Computed values

Mo(111) [Im-3m]/WSe2(0001) [P6_3/mmc] interface by r2SCAN+rVV10 → minimum interfacial distance 2.56 Å, dipole potential step across the interface -0.22 eV
Fm-3m Pt(111) on Pnnm In4Se3(010) by r2SCAN+rVV10 → minimum interfacial distance 2.37 Å, dipole potential step across the interface 1.43 eV